DFT results

SrSbS$_{2}$F (P$\bar{1}$), S monovacancy (VS), Wyckoff 2i, at 0.22 0.96 0.19 in direct coordinates | r2SCAN+rVV10 with HSE06 band edges (remark: further charges may be stable) | ZPL (h⁺ capture at q = +1): 1.32 eV | lattice relaxation energy for hole capture by the +1 charge state: 1.08 eV | average vibrational quantum for hole capture by a center of charge +1: 15 meV | lower limit of the Huang-Rhys parameter for hole capture at q = +1: 72.0 | classical NMP hole-capture barrier (initial charge state +1): 0.01 eV